Cs2ZnGe3S8 [#14] | PBEsol | unit-cell volume 1555 Å³ | number of formula units Z 4
A15 Ta3Au | r²SCAN+rVV10 | unit cell volume 140.1 Å³ | number of atoms in the cell 8